Simulation summary

Si: the Si(001) surface with 1 B, 1 Ge and 1 Si added, structure 4c62e3 by r2SCAN → relative energy (starting structure = 0) -0.14 eV